Computed values

Ba2NiGe (No. 160) by HSE12 => calculated Eg 0.00 eV
Na2BaMgI6 (Pc) by HSE06 => calculated Eg 4.37 eV
Ba4N2HI (No. 166), +0.75% uniaxial deformation along [0001] by HSE06 => calculated Eg 2.02 eV
KI (Fm-3m), on the r2SCAN+rVV10 structure by r²SCAN0 => calculated Eg 6.06 eV; vs lab value: band gap 6.3 eV (direct)
PbCdSe2 (R-3m), +2% uniaxial strain along [0001] by evGW0@r²SCAN => calculated Eg 0.93 eV
ErZnAl (No. 194) by r2SCAN (remark: 4f levels left out) => calculated Eg 0.00 eV
CuMg2InS4 (I-42m) by HSE06 => calculated Eg 2.47 eV
HgZn2S3 (110) surface (No. 4), 3.8 Å thick by HISS => calculated Eg 3.71 eV
Ba3ZnO4 (No. 167) by HSE06 => calculated Eg 3.48 eV
Co8MnS8 (No. 225) by HSE06 => calculated Eg 0.45 eV
Rb2Na2TiO4 (No. 121) by TASK => calculated Eg 6.03 eV
SrVTeO6 (No. 149) by GW (G0W0 from r²SCAN) => calculated Eg 2.19 eV